DFT results

Formula & Space group & Method & Result \\
\hline
NaAsSe$_{2}$ & No. 6 & r2SCAN+rVV10 & cell volume V (Z = 1) 99.04 Å³; volume per atom 24.76 Å³ \\
Sn5GePb4 & Imm2 & PET-MAD-S 1.6 (machine-learned potential) & cell volume V (20 atoms) 731.1 Å³ \\
alpha-Zr$_{2}$N$_{2}$S & - & r²SCAN & cell volume V 73.00 Å³; number of formula units Z 1 \\
NbWMo$_{2}$ & No. 65 & PET-OMat-S (machine-learned potential) & cell volume V (8 atoms) 131.6 Å³ \\